trigonal TaNb2TiC4 (tantalum niobium titanium carbide) (P3m1) was studied in r²SCAN, where its unit-cell volume (Z = 1) equals 101.5 Å³ and its volume per atom equals 12.68 Å³.
1T-platinum ditelluride was studied in LDA, where its unit cell volume equals 70.49 Å³ and its number of atoms in the cell equals 3.
Within r2SCAN+rVV10, BiSb2Te (R3m) is found to have a conventional cell volume (hexagonal axes) of 373.0 Å³ and a number of formula units Z of 3.
Within optB88-vdW, BaMnAlIn2 (P4/mmm) is found to have a unit cell volume (Z = 1) of 125.5 Å³.
Within r²SCAN, tetragonal intermetallic La2Ag4MgIn (P4/mmm) is found to have a cell volume V (8 atoms) of 188.2 Å³.
Within MACE-MPA-0 (machine-learned potential), tetragonal InGa2AlP4 (indium gallium aluminum phosphide) (P-42m) is found to have a unit cell volume (8 atoms) of 178.5 Å³ and a volume per atom of 22.31 Å³.
Within r2SCAN+rVV10, monoclinic intermetallic Sr3Au4Bi2 (C2/m) is found to have a volume of the unit cell (Z = 2) of 498.8 Å³.
KPmF4 (P4/mmm) was studied in r²SCAN, where its unit-cell volume (6 atoms) equals 96.60 Å³.
Within vdW-DF, GeSc4Te7 (P-3m1) is found to have a conventional cell volume of 387.2 Å³ and a number of atoms in the cell of 12.
Within r2SCAN+U, tetragonal HeCoF3 (I4/mcm) is found to have a cell volume V (20 atoms) of 222.8 Å³ and a volume per atom of 11.14 Å³.
orthorhombic YTaN2O (Pmc21) was studied in HSE06, where its cell volume V (10 atoms) equals 129.6 Å³.
Within r²SCAN, orthorhombic intermetallic SrAg4Ga (Cmmm) is found to have a unit-cell volume of 252.4 Å³ and a number of formula units Z of 2.
hexagonal HfZrSbP (P-6m2) was studied in LDA, where its volume of the conventional unit cell (8 atoms) equals 158.6 Å³.
Within r²SCAN, monoclinic La2Mo2C3 (lanthanum molybdenum carbide) (C2/m) is found to have a volume of the unit cell of 231.6 Å³ and a number of formula units Z of 2.
Au2CuAl3 (P-3m1) was studied in PBEsol, where its cell volume V equals 91.23 Å³ and its number of formula units Z equals 1.
tetragonal Ba4Hf3O10 (barium hafnium oxide) (I4/mmm) was studied in PET-OMat-S (machine-learned potential), where its unit cell volume equals 536.2 Å³, its number of formula units Z equals 2 and its volume per atom equals 15.77 Å³.